Simulation summary

Formula, Symmetry, Case, Functional, Result
tetragonal scandium nickel borocarbide (ScNi2B2C), I4/mmm, -, r²SCAN, real part ε1 of the complex permittivity for 633 nm light 1.4; imaginary relative permittivity (2nk) at 633 nm 18
monoclinic iridium diphosphide (IrP2), C2/c, "wavelength: 630, thickness: 600, diameter: 10, bias: 0.5, gap: HSE06, bands: semilocal", "HSE06, with r2SCAN's spin-orbit correction", theoretical bandgap of the photodiode absorber 1.10 eV
WNiBe, Ama2, -, r²SCAN, formation enthalpy -0.21 eV/atom
orthorhombic K2NiS4V, Fddd, -, r2SCAN+rVV10, rms displacement of K along the a axis at 298 K 0.154 angstrom; root mean square displacement (RMSD) of K along the crystallographic b axis at 298 K 0.152 angstrom; rms vibrational amplitude of potassium in the c direction at 298 K 0.161 angstrom; rms displacement of Ni along the a axis at 298 K 0.095 angstrom; root mean square displacement (RMSD) of Ni along the crystallographic b axis at 298 K 0.131 angstrom; rms vibrational amplitude of nickel in the c direction at 298 K 0.144 angstrom
monoclinic Ba4PPt, P2/m, +0.5% biaxial strain parallel to (010), r²SCAN, unit-cell edge length a 7.924 angstrom; b-axis lattice constant 4.613 angstrom; c-axis lattice parameter 8.070 angstrom; crystallographic density Dx 4.365 g/cm³; ⟨dNN⟩ 3.139 angstrom; minimum distance from P to its nearest neighbors 3.152 angstrom
orthorhombic bromine nitrate (NO3Br), P2_12_12_1, -, r2SCAN+rVV10, second-order elastic constant C44 3.3 GPa; second-order elastic constant C55 3.8 GPa; second-order elastic constant C66 12.0 GPa
cubic As3La4, I-43d, -, r²SCAN, ħω_max 21 meV
orthorhombic Si2TiV, Pmc2_1, -, HSE06, "near-Fermi-level density of states (DOS, window half-width ≈ 0.2 eV) 0.418 states/eV per atom"